Simulation summary

the bands' velocities (r2SCAN, with PBEsol's spin-orbit correction) predicts that InSnTe2 (No. 166) has a Drude plasma frequency calculated with r2SCAN of 4.60 eV.